DFT results

Compound, Space group, Method, ΔEf [eV/atom]
ordered Hg0.5Zn0.5O, R-3m, HSE06 hybrid DFT, -0.82
V3Mn intermetallic, Cmcm, r2SCAN meta-GGA, -0.06